DFT results

r²SCAN+U predicts that a neutral nickel vacancy in monoclinic Ni2La2O5 [C2/c] (4a position, fractional coordinates 0, 0, 0, nickel-rich environment) has a defect formation enthalpy ΔHf of 2.50 eV. DFT (r2SCAN) gives a neutral tin vacancy in tetragonal Sn2CdBeP4 [I-4] (Wyckoff position 2d at (0, 0.5, 0.75), in the Sn-rich limit) (remark: ends as P on Sn's site beside a vacancy of P) a defect formation enthalpy ΔHf of 1.74 eV. r²SCAN+D3(BJ)-ATM gives a neutral chlorine vacancy (site 3 of 3) in monoclinic TiCl3 [C2/c] (Ti-rich environment, 32 atoms per supercell) a defect formation enthalpy ΔHf of 0.64 eV. DFT (r2SCAN) predicts that a neutral O vacancy in La3BiO3 [C2/m] (site 4i at 0.34 0 0.99, O-rich) has a defect formation enthalpy ΔHf of 6.50 eV. MACE-MPA-0 (machine-learned potential) gives a neutral Cd vacancy in CdZn2O3 [Cc] (36-atom cell, from the pure elements) a defect formation enthalpy ΔHf of 3.62 eV. PET-OMAD-S (machine-learned potential) gives a neutral Rh vacancy in Mg2ZrRh [C2/m] (32-atom cell, from the pure elements) a defect formation enthalpy ΔHf of 1.98 eV. r²SCAN+rVV10 predicts that the neutral platinum self-interstitial in monoclinic PtSnTiS6 [Cm] (relative to the pure elements, supercell of 27 atoms) has a defect formation enthalpy ΔHf of 1.06 eV. r²SCAN+rVV10 predicts that a neutral mercury vacancy in monoclinic Hg3Tl2Te4 [C2/c] (Hg-rich chemical potentials) has a defect formation enthalpy ΔHf of 1.12 eV.